formula & symmetry & method & result \\
\hline
Cu$_{2}$Mg(PO$_{4}$)$_{2}$ & P-1 & r2SCAN+U & cell volume V (Z = 1) 139.8 Å³; volume per atom 10.75 Å³ \\
SrScSn & P4/nmm & vdW-DF-cx & cell volume V 184.0 Å³; number of atoms in the cell 6; volume per atom 30.67 Å³ \\